First-principles data

1. Y4TiO4Se4 in C2/m: HSE06+SOC ratio of electrical conductivity to relaxation time at 600 K without doping 0.00014 ×10¹⁸ per Ω m s, ratio of electrical conductivity to relaxation time at 900 K without doping 0.011 ×10¹⁸ per Ω m s
2. BiSb3Te3S3 in Cm: r²SCAN+SOC (remark: The undoped crystal's own electrons and holes change the coefficient by 10 μV/K or more up to 10¹⁸ per cm³ at 300 K, up to 10¹⁹ at 600 K and up to 10¹⁹ at 900 K, and the second set's often at heavier doping and lower temperature too. Those values, of which some even have their sign reversed, hang on the gap, and on giving electrons and holes the same relaxation time. r2SCAN usually makes a gap too narrow. HSE06 gives these bands a gap of 0.27 eV) undoped electrical conductivity normalised by relaxation time τ (third principal axis, 300 K) 0.018 ×10¹⁸ per Ω m s, undoped electrical conductivity normalised by relaxation time τ (third principal axis, 600 K) 0.16 ×10¹⁸ per Ω m s, undoped electrical conductivity normalised by relaxation time τ (third principal axis, 900 K) 0.48 ×10¹⁸ per Ω m s
3. Hf2TiNi2Pd2As4 in Pm: HSE06+SOC electrical conductivity per relaxation time σ/τ of the undoped material in its most conductive direction at room temperature 25 ×10¹⁸ per Ω m s, electrical conductivity per relaxation time σ/τ of the undoped material in its most conductive direction at 600 K 29 ×10¹⁸ per Ω m s, electrical conductivity per relaxation time σ/τ of the undoped material in its most conductive direction at 900 K 34 ×10¹⁸ per Ω m s, electrical conductivity divided by relaxation time (undoped, second-best conducting axis, 300 K) 14 ×10¹⁸ per Ω m s, electrical conductivity divided by relaxation time (undoped, second-best conducting axis, 600 K) 16 ×10¹⁸ per Ω m s, electrical conductivity divided by relaxation time (undoped, second-best conducting axis, 900 K) 20 ×10¹⁸ per Ω m s
4. CuAlZrS4 in Imma: HSE06+SOC ratio of electrical conductivity to relaxation time at 600 K without doping 0.0011 ×10¹⁸ per Ω m s, ratio of electrical conductivity to relaxation time at 900 K without doping 0.034 ×10¹⁸ per Ω m s
5. Ba2NCl in R-3m: r²SCAN+SOC (remark: The undoped crystal's own electrons and holes change the coefficient by 10 μV/K or more up to 10¹⁸ per cm³ at 900 K, and the second set's often at heavier doping and lower temperature too. Those values hang on the gap, and on giving electrons and holes the same relaxation time. r2SCAN usually makes a gap too narrow. HSE06 gives these bands a gap of 1.88 eV) ratio of electrical conductivity to relaxation time at 600 K without doping 0.00018 ×10¹⁸ per Ω m s, ratio of electrical conductivity to relaxation time at 900 K without doping 0.015 ×10¹⁸ per Ω m s
6. Bi2S3 in C2/m: HSE06+SOC ratio of electrical conductivity to relaxation time at room temperature without doping 1.2e-05 ×10¹⁸ per Ω m s, ratio of electrical conductivity to relaxation time at 600 K without doping 0.012 ×10¹⁸ per Ω m s, ratio of electrical conductivity to relaxation time at 900 K without doping 0.15 ×10¹⁸ per Ω m s
7. MoAl5 in P6_322: HSE06+SOC undoped electrical conductivity over relaxation time along the a axis at room temperature 340 ×10¹⁸ per Ω m s, undoped electrical conductivity over relaxation time along the a axis at 600 K 340 ×10¹⁸ per Ω m s, undoped electrical conductivity over relaxation time along the a axis at 900 K 340 ×10¹⁸ per Ω m s, conductivity-to-relaxation-time ratio (undoped, c direction, 300 K) 310 ×10¹⁸ per Ω m s, conductivity-to-relaxation-time ratio (undoped, c direction, 600 K) 310 ×10¹⁸ per Ω m s, conductivity-to-relaxation-time ratio (undoped, c direction, 900 K) 310 ×10¹⁸ per Ω m s
8. YCuSnSe2S in Cmcm: r²SCAN+SOC ratio of electrical conductivity to relaxation time at 900 K without doping 0.0018 ×10¹⁸ per Ω m s
9. SbS2 in C2/m: r²SCAN+SOC ratio of electrical conductivity to relaxation time at 600 K without doping 3.5e-05 ×10¹⁸ per Ω m s, ratio of electrical conductivity to relaxation time at 900 K without doping 0.0042 ×10¹⁸ per Ω m s
10. Rb2Au3Tl in Pmma: HSE06+SOC conductivity-to-relaxation-time ratio (undoped, c direction, 300 K) 46 ×10¹⁸ per Ω m s, conductivity-to-relaxation-time ratio (undoped, c direction, 600 K) 47 ×10¹⁸ per Ω m s, conductivity-to-relaxation-time ratio (undoped, c direction, 900 K) 49 ×10¹⁸ per Ω m s
11. Li7Sn2 in Cmmm: r²SCAN+SOC (remark: The undoped crystal's own electrons and holes change the coefficient by 10 μV/K or more up to 10²⁰ per cm³ at 300 K, up to 10²¹ at 600 K and up to 10²¹ at 900 K, and the second set's often at heavier doping and lower temperature too. Those values, of which some even have their sign reversed, hang on the overlap, and on giving electrons and holes the same relaxation time. r2SCAN can close a real gap. HSE06 gives these bands no gap) ratio of electrical conductivity to relaxation time at room temperature without doping 120 ×10¹⁸ per Ω m s, ratio of electrical conductivity to relaxation time at 600 K without doping 130 ×10¹⁸ per Ω m s, ratio of electrical conductivity to relaxation time at 900 K without doping 130 ×10¹⁸ per Ω m s
12. W3MoSe4S4 in P-6m2: r²SCAN+SOC (remark: The undoped crystal's own electrons and holes change the coefficient by 10 μV/K or more up to 10¹⁹ per cm³ at 900 K, and the second set's often at heavier doping and lower temperature too. Those values hang on the gap, and on giving electrons and holes the same relaxation time. r2SCAN usually makes a gap too narrow. HSE06 gives these bands a gap of 0.95 eV) undoped electrical conductivity over relaxation time along the a axis at 600 K 0.0079 ×10¹⁸ per Ω m s, undoped electrical conductivity over relaxation time along the a axis at 900 K 0.14 ×10¹⁸ per Ω m s
13. BiSbTe in Pnma: HSE06+SOC conductivity-to-relaxation-time ratio (undoped, c direction, 300 K) 2.0 ×10¹⁸ per Ω m s, conductivity-to-relaxation-time ratio (undoped, c direction, 600 K) 4.3 ×10¹⁸ per Ω m s, conductivity-to-relaxation-time ratio (undoped, c direction, 900 K) 7.0 ×10¹⁸ per Ω m s
14. TlSe-type In0.5Ga0.5Se: HSE06+SOC ratio of electrical conductivity to relaxation time at room temperature without doping 0.26 ×10¹⁸ per Ω m s, ratio of electrical conductivity to relaxation time at 600 K without doping 1.6 ×10¹⁸ per Ω m s, ratio of electrical conductivity to relaxation time at 900 K without doping 3.7 ×10¹⁸ per Ω m s
15. Ga2Te2Se in Cc: HSE06+SOC ratio of electrical conductivity to relaxation time at 900 K without doping 0.00013 ×10¹⁸ per Ω m s
16. Ag2Sc2TiS6 in P-31m: r²SCAN+SOC (remark: The undoped crystal's own electrons and holes change the coefficient by 10 μV/K or more up to 10¹⁸ per cm³ at 600 K and up to 10¹⁹ at 900 K, and the second set's often at heavier doping and lower temperature too. Those values hang on the gap, and on giving electrons and holes the same relaxation time. r2SCAN usually makes a gap too narrow. HSE06 gives these bands a gap of 1.23 eV) undoped electrical conductivity over relaxation time along the a axis at 600 K 0.017 ×10¹⁸ per Ω m s, undoped electrical conductivity over relaxation time along the a axis at 900 K 0.29 ×10¹⁸ per Ω m s, conductivity-to-relaxation-time ratio (undoped, c direction, 600 K) 0.016 ×10¹⁸ per Ω m s, conductivity-to-relaxation-time ratio (undoped, c direction, 900 K) 0.32 ×10¹⁸ per Ω m s